Simulation summary

1. FeIr2Pt in P2/m: DFT-r2SCAN principal component of the electric field gradient at the iron site 2.72 ×10²¹ V/m²
2. PdIr2V2 in P4/mbm: DFT-r2SCAN principal component of the electric field gradient at the vanadium site 4.78 ×10²¹ V/m², η of the EFG at V 0.42, absolute value of eQV_zz/h at the vanadium nucleus 6.01 MHz, max. NQR freq. (V) 1.26 MHz
3. Na3MnTi2Se6 in P-1: DFT-r2SCAN principal component of the electric field gradient at the manganese site 2.36 ×10²¹ V/m², η of the EFG at Mn 0.18, absolute value of eQV_zz/h at the manganese nucleus 18.9 MHz, max. NQR freq. (Mn) 5.62 MHz, principal component of the electric field gradient at the titanium site 2.43 ×10²¹ V/m², η of the EFG at Ti 0.84
4. AgCuAl2S4 in I-42m: DFT-r2SCAN principal component of the electric field gradient at the silver site -3.99 ×10²¹ V/m², η of the EFG at Ag 0.00, principal component of the electric field gradient at the copper site -3.05 ×10²¹ V/m², η of the EFG at Cu 0.00, absolute value of eQV_zz/h at the copper nucleus 16.2 MHz, max. NQR freq. (Cu) 8.10 MHz
5. NaYSn2Cl8 in P2/m: r²SCAN+rVV10 principal component of the electric field gradient at the tin site -3.90 ×10²¹ V/m², η of the EFG at Sn 0.50
6. LaAgMgTe3 in P21/m: r²SCAN+rVV10 principal component of the electric field gradient at the silver site 1.24 ×10²¹ V/m², η of the EFG at Ag 0.29, principal component of the electric field gradient at the lanthanum site -7.05 ×10²¹ V/m², η of the EFG at La 0.33, absolute value of eQV_zz/h at the lanthanum nucleus 35.1 MHz, max. NQR freq. (La) 7.44 MHz
7. PaLaRb2S4 in P2/m: r²SCAN+rVV10 principal component of the electric field gradient at the lanthanum site 6.18 ×10²¹ V/m², η of the EFG at La 0.29, absolute value of eQV_zz/h at the lanthanum nucleus 30.8 MHz, max. NQR freq. (La) 6.54 MHz
8. wurtzite BAs in P63mc: DFT-r2SCAN principal component of the electric field gradient at the boron site 0.127 ×10²¹ V/m², η of the EFG at B 0.00, absolute value of eQV_zz/h at the boron nucleus 0.125 MHz, max. NQR freq. (B) 0.062 MHz, principal component of the electric field gradient at the arsenic site 1.29 ×10²¹ V/m², η of the EFG at As 0.00
9. Ag2Mg9La3 in Immm: DFT-r2SCAN principal component of the electric field gradient at the silver site -5.18 ×10²¹ V/m², η of the EFG at Ag 0.91
10. In6NiMgSr2 in P-3m1: DFT-r2SCAN principal component of the electric field gradient at the strontium site -0.63 ×10²¹ V/m², η of the EFG at Sr 0.00, absolute value of eQV_zz/h at the strontium nucleus 4.66 MHz, max. NQR freq. (Sr) 0.776 MHz, principal component of the electric field gradient at the magnesium site -0.50 ×10²¹ V/m², η of the EFG at Mg 0.00
11. MgSe in P63/m: r²SCAN+rVV10 principal component of the electric field gradient at the magnesium site 0.76 ×10²¹ V/m², η of the EFG at Mg 0.62, absolute value of eQV_zz/h at the magnesium nucleus 3.67 MHz, max. NQR freq. (Mg) 1.03 MHz, principal component of the electric field gradient at the selenium site -3.32 ×10²¹ V/m², η of the EFG at Se 0.55
12. Al3Ru2Mg in P4/mmm: DFT-r2SCAN principal component of the electric field gradient at the magnesium site -0.79 ×10²¹ V/m², η of the EFG at Mg 0.00, absolute value of eQV_zz/h at the magnesium nucleus 3.78 MHz, max. NQR freq. (Mg) 1.13 MHz, principal component of the electric field gradient at the ruthenium site 0.30 ×10²¹ V/m², η of the EFG at Ru 0.00
13. Ti2AsTe6 in C2/m: r²SCAN+rVV10 principal component of the electric field gradient at the titanium site -1.93 ×10²¹ V/m², η of the EFG at Ti 0.80, absolute value of eQV_zz/h at the titanium nucleus 11.6 MHz, max. NQR freq. (Ti) 2.31 MHz, principal component of the electric field gradient at the arsenic site 4.33 ×10²¹ V/m², η of the EFG at As 0.79
14. Al2NiZr3N in Fd-3m: DFT-r2SCAN principal component of the electric field gradient at the zirconium site -4.60 ×10²¹ V/m², η of the EFG at Zr 0.30, absolute value of eQV_zz/h at the zirconium nucleus 19.6 MHz, max. NQR freq. (Zr) 5.77 MHz, principal component of the electric field gradient at the nickel site -2.17 ×10²¹ V/m², η of the EFG at Ni 0.00
15. ZnPd2La7 in P4/mbm: DFT-r2SCAN principal component of the electric field gradient at the palladium site 8.83 ×10²¹ V/m², η of the EFG at Pd 0.04, absolute value of eQV_zz/h at the palladium nucleus 141 MHz, max. NQR freq. (Pd) 42.2 MHz, principal component of the electric field gradient at the zinc site 0.25 ×10²¹ V/m², η of the EFG at Zn 0.00
16. WAlGe in P3212: DFT-r2SCAN principal component of the electric field gradient at the tungsten site -12.9 ×10²¹ V/m², η of the EFG at W 0.04, principal component of the electric field gradient at the aluminum site -2.48 ×10²¹ V/m², η of the EFG at Al 0.31, absolute value of eQV_zz/h at the aluminum nucleus 8.78 MHz, max. NQR freq. (Al) 2.59 MHz